We ran DFT (r2SCAN) on hexagonal Ca5FePb3 (P6_3/mcm, no. 193) and found that its Ca 3d projected DOS at the Fermi level (states/eV per Ca atom) is 0.29, its Fe 3d projected DOS at the Fermi level (states/eV per Fe atom) is 0.63, its Pb 6s projected DOS at the Fermi level (states/eV per Pb atom) is 0.007 and its Pb 6p projected DOS at the Fermi level (states/eV per Pb atom) is 0.56.

When monoclinic Sr3In2Si4 (C2/m, no. 12) is calculated with DFT (r2SCAN), the Sr 4d projected DOS at the Fermi level (states/eV per Sr atom) is 0.12, the In 5s projected DOS at the Fermi level (states/eV per In atom) is 0.019, the In 5p projected DOS at the Fermi level (states/eV per In atom) is 0.034 and the Si 3p projected DOS at the Fermi level (states/eV per Si atom) is 0.16.

When orthorhombic Zn2SiAs3 (Imm2, no. 44) is calculated with DFT (r2SCAN), the Zn 3d projected DOS at the Fermi level (states/eV per Zn atom) is 0.016, the Si 3p projected DOS at the Fermi level (states/eV per Si atom) is 0.016, the As 4s projected DOS at the Fermi level (states/eV per As atom) is 0.005 and the As 4p projected DOS at the Fermi level (states/eV per As atom) is 0.33.

We ran DFT (r2SCAN) on Y3Co2Ni7 (R-3m) and found that its Y 4d projected DOS at the Fermi level (states/eV per Y atom) is 0.40, its Co 3d projected DOS at the Fermi level (states/eV per Co atom) is 1.37 and its Ni 3d projected DOS at the Fermi level (states/eV per Ni atom) is 0.51.

When monoclinic Pd5AgAl6 (P2/m, no. 10) is calculated with DFT (r2SCAN), the Pd 4d projected DOS at the Fermi level (states/eV per Pd atom) is 0.17, the Ag 4d projected DOS at the Fermi level (states/eV per Ag atom) is 0.054 and the Al 3p projected DOS at the Fermi level (states/eV per Al atom) is 0.28.

We ran DFT (r2SCAN) on MgPt3Cu2 (Cmmm) and found that its Pt 5d projected DOS at the Fermi level (states/eV per Pt atom) is 0.37 and its Cu 3d projected DOS at the Fermi level (states/eV per Cu atom) is 0.25.

When monoclinic La3Au4In2 (C2/m, no. 12) is calculated with DFT (r2SCAN), the La 5d projected DOS at the Fermi level (states/eV per La atom) is 0.78, the La 4f projected DOS at the Fermi level (states/eV per La atom) is 0.14, the Au 5d projected DOS at the Fermi level (states/eV per Au atom) is 0.073, the In 5s projected DOS at the Fermi level (states/eV per In atom) is 0.051 and the In 5p projected DOS at the Fermi level (states/eV per In atom) is 0.89.

We ran DFT (r2SCAN) on tetragonal NbV3W4 (P4/mmm, no. 123) and found that its Nb 4d projected DOS at the Fermi level (states/eV per Nb atom) is 0.45, its V 3d projected DOS at the Fermi level (states/eV per V atom) is 0.81 and its W 5d projected DOS at the Fermi level (states/eV per W atom) is 0.58.

When ZrAu4Zn3 (R-3m) is calculated with DFT (r2SCAN), the Zr 4d projected DOS at the Fermi level (states/eV per Zr atom) is 1.42, the Au 5d projected DOS at the Fermi level (states/eV per Au atom) is 0.090 and the Zn 3d projected DOS at the Fermi level (states/eV per Zn atom) is 0.007.

We ran DFT (r2SCAN) on rhombohedral YHfPd2 (R-3m, no. 166) and found that its Y 4d projected DOS at the Fermi level (states/eV per Y atom) is 0.78, its Hf 5d projected DOS at the Fermi level (states/eV per Hf atom) is 1.12 and its Pd 4d projected DOS at the Fermi level (states/eV per Pd atom) is 0.16.

We ran DFT (r2SCAN) on tetragonal Fe2RhCu (P4/mmm, no. 123) and found that its Fe 3d projected DOS at the Fermi level (states/eV per Fe atom) is 0.67, its Rh 4d projected DOS at the Fermi level (states/eV per Rh atom) is 0.36 and its Cu 3d projected DOS at the Fermi level (states/eV per Cu atom) is 0.13.

We ran r²SCAN+rVV10 on rhombohedral ordered SnSe0.5S0.5 (R-3m, no. 166) and found that its Sn 5s projected DOS at the Fermi level (states/eV per Sn atom) is 0.004, its Sn 5p projected DOS at the Fermi level (states/eV per Sn atom) is 0.016, its Se 4p projected DOS at the Fermi level (states/eV per Se atom) is 0.006 and its S 3p projected DOS at the Fermi level (states/eV per S atom) is 0.006.